Compound	Symmetry	Functional	Plasma frequency [eV]	rms electron group velocity at EF [×10⁵ m/s]	ρ0 × λ [×10⁻¹⁶ Ω m²]	Minimum plasma frequency [eV]	Maximum plasma frequency [eV]	Resistivity–mean free path product along the best axis [×10⁻¹⁶ Ω m²]
Y5Zn4Al	No. 123	r2SCAN	3.46	3.65	17.3	3.02	3.66	14.9
CaLaIrGa	No. 38	r2SCAN	3.15	3.97	20.9	2.98	3.34	19.1
Ti9W4Co	No. 194	r2SCAN	1.94	1.52	21.8	1.51	2.60	12.8
CaLaIrO6	No. 163	r2SCAN	0.95	1.01	59.4	0.92	1.01	52.3
Y5Ni2Cu	I4/mcm	r2SCAN	2.31	2.10	21.2	2.26	2.39	19.4
LaIr3Al2	P6/mmm	r2SCAN	5.49	5.80	11.1	3.32	8.27	5.42
Pt6B	No. 15	r2SCAN	5.63	4.28	7.69	5.07	5.93	7.11
LaRhGa2Si	No. 44	r2SCAN	3.81	4.99	17.9	3.69	4.00	16.5